{"compound": "Ba4Y2Cu6O13 (YBCO6.5)", "space_group": "Fmmm", "method": "r²SCAN+U", "energy above hull [meV/atom]": 12, "density [g/cm³]": 6.18}
{"compound": "Hg2WO4", "space_group": "C2/c", "method": "r²SCAN", "energy above hull [meV/atom]": 0.0, "cohesive energy [eV/atom]": 4.39, "density [g/cm³]": 9.39, "formation energy with spin-orbit coupling [eV/atom]": -1.483, "experiment": "Hg2WO4 (phase not stated): formation enthalpy = -958 kJ/mol (298 K)"}
{"compound": "Li2FeTeO6", "space_group": "P1", "method": "r²SCAN+U", "energy above hull [meV/atom]": 102, "density [g/cm³]": 5.01, "formation energy with spin-orbit coupling [eV/atom]": -1.559}
{"compound": "LiSi2N3", "space_group": "Cmc21", "method": "r²SCAN", "energy above hull [meV/atom]": 0.0, "cohesive energy [eV/atom]": 5.54, "density [g/cm³]": 3.00}
{"compound": "cesium yttrium mercury fluoride (CsYHgF6)", "space_group": "Imma", "method": "r²SCAN", "energy above hull [meV/atom]": 99, "cohesive energy [eV/atom]": 4.30, "density [g/cm³]": 4.58, "formation energy with spin-orbit coupling [eV/atom]": -3.118}
{"compound": "CsGeBr2F", "space_group": "Cm", "method": "r²SCAN+rVV10", "energy above hull [meV/atom]": 63, "cohesive energy [eV/atom]": 3.42, "density [g/cm³]": 4.08}
{"compound": "C13H12AlCl3N2", "space_group": "P-1", "method": "r²SCAN+rVV10", "energy above hull [meV/atom]": 166, "cohesive energy [eV/atom]": 4.99, "density [g/cm³]": 1.52}
{"compound": "strontium cadmium tin chloride (Sr2CdSnCl8)", "space_group": "P2/m", "method": "r²SCAN+rVV10", "energy above hull [meV/atom]": 75, "cohesive energy [eV/atom]": 3.65, "density [g/cm³]": 3.25, "formation energy with spin-orbit coupling [eV/atom]": -2.051}
{"compound": "C7H5Br2NS", "space_group": "P21/c", "method": "r²SCAN+rVV10", "energy above hull [meV/atom]": 305, "cohesive energy [eV/atom]": 4.73, "density [g/cm³]": 2.26}
{"compound": "potassium cobalt sulfide (KCo5S8)", "space_group": "C2/m", "method": "r²SCAN", "energy above hull [meV/atom]": 13, "cohesive energy [eV/atom]": 4.04, "density [g/cm³]": 4.34}
{"compound": "cesium manganese titanium bromide (CsMnTiBr6)", "space_group": "C2", "method": "r²SCAN+U+rVV10", "energy above hull [meV/atom]": 53, "density [g/cm³]": 3.65}
{"compound": "AcAgOS", "space_group": "P4/nmm", "method": "r²SCAN", "energy above hull [meV/atom]": 0.0, "cohesive energy [eV/atom]": 5.27, "density [g/cm³]": 7.91, "formation energy with spin-orbit coupling [eV/atom]": -2.214}
{"compound": "BiTeAt", "space_group": "P3m1", "method": "r²SCAN+rVV10", "energy above hull [meV/atom]": 0.0, "density [g/cm³]": 7.68, "formation energy with spin-orbit coupling [eV/atom]": -0.233}
{"compound": "NaLa(SO4)2·H2O", "space_group": "P3121", "method": "r²SCAN", "energy above hull [meV/atom]": 0.0, "cohesive energy [eV/atom]": 4.76, "density [g/cm³]": 3.30}
{"compound": "scandium tungsten oxide (Sc2WO6)", "space_group": "P321", "method": "r²SCAN", "energy above hull [meV/atom]": 0.0, "cohesive energy [eV/atom]": 6.88, "density [g/cm³]": 5.84, "formation energy with spin-orbit coupling [eV/atom]": -3.202}
{"compound": "copper titanium sulfide (Cu2TiS3)", "space_group": "Cmc21", "method": "r²SCAN", "energy above hull [meV/atom]": 48, "cohesive energy [eV/atom]": 4.43, "density [g/cm³]": 4.04}
{"compound": "HgCoPu2O8", "space_group": "Cmmm", "method": "r²SCAN+U", "energy above hull [meV/atom]": 157, "density [g/cm³]": 9.01}
{"compound": "CsLi2TeCl", "space_group": "I4mm", "method": "r²SCAN+rVV10", "energy above hull [meV/atom]": 50, "cohesive energy [eV/atom]": 3.16, "density [g/cm³]": 3.61, "formation energy with spin-orbit coupling [eV/atom]": -1.590}
{"compound": "potassium erbium bismuth telluride (K3ErBi2Te6)", "space_group": "C2/m", "method": "r²SCAN+rVV10", "remark": "4f levels left out", "energy above hull [meV/atom]": 3, "density [g/cm³]": 5.69, "formation energy with spin-orbit coupling [eV/atom]": -0.985}
{"compound": "LaSe2 (lanthanum diselenide)", "space_group": "P21/c", "method": "r²SCAN+rVV10", "energy above hull [meV/atom]": 0.0, "cohesive energy [eV/atom]": 5.25, "density [g/cm³]": 6.33}
{"compound": "intermetallic Ba4Sr2Ca3", "space_group": "P-1", "method": "r²SCAN", "energy above hull [meV/atom]": 0.0, "cohesive energy [eV/atom]": 2.02, "density [g/cm³]": 2.80}
{"compound": "thallium vanadium fluoride (Tl3V2F7)", "space_group": "I4/mmm", "method": "r²SCAN+U", "energy above hull [meV/atom]": 18, "density [g/cm³]": 7.26, "formation energy with spin-orbit coupling [eV/atom]": -2.436}
{"compound": "ZnCoO(PO4)", "space_group": "P-1", "method": "r²SCAN+U", "energy above hull [meV/atom]": 66, "density [g/cm³]": 4.51}
{"compound": "Sr6MnIn(BO3)6", "space_group": "P-1", "method": "r²SCAN+U", "energy above hull [meV/atom]": 0.0, "density [g/cm³]": 4.51}
{"compound": "Tl2Ti(IO3)6", "space_group": "R-3", "method": "r²SCAN", "energy above hull [meV/atom]": 0.0, "cohesive energy [eV/atom]": 3.23, "density [g/cm³]": 5.76, "formation energy with spin-orbit coupling [eV/atom]": -0.704}
{"compound": "RbAgZrBr6", "space_group": "P-31c", "method": "r²SCAN+rVV10", "energy above hull [meV/atom]": 54, "cohesive energy [eV/atom]": 3.51, "density [g/cm³]": 4.01}
{"compound": "rubidium cobalt oxide (Rb4CoO4)", "space_group": "P-1", "method": "r²SCAN+U", "energy above hull [meV/atom]": 0.0, "density [g/cm³]": 4.09}
{"compound": "Mg30MnFeO32", "space_group": "P4/mmm", "method": "r²SCAN+U", "energy above hull [meV/atom]": 6, "density [g/cm³]": 3.74}
{"compound": "CaSe4Br6", "space_group": "P-1", "method": "r²SCAN+rVV10", "energy above hull [meV/atom]": 44, "cohesive energy [eV/atom]": 2.64, "density [g/cm³]": 4.23}
{"compound": "AgIBr2", "space_group": "C2/m", "method": "r²SCAN+rVV10", "energy above hull [meV/atom]": 21, "cohesive energy [eV/atom]": 2.14, "density [g/cm³]": 5.41, "formation energy with spin-orbit coupling [eV/atom]": -0.242}
{"compound": "calcium tin bromide (Ca3SnBr8)", "space_group": "R-3m", "method": "r²SCAN+rVV10", "energy above hull [meV/atom]": 14, "cohesive energy [eV/atom]": 3.75, "density [g/cm³]": 3.73, "formation energy with spin-orbit coupling [eV/atom]": -1.912}
{"compound": "Cd2ClF3", "space_group": "Cmcm", "method": "r²SCAN", "energy above hull [meV/atom]": 56, "cohesive energy [eV/atom]": 3.17, "density [g/cm³]": 5.09}